Computed values

PoAlGaS4 (space group I-4) by r²SCAN -> volume of the unit cell (Z = 2) 347.6 Å³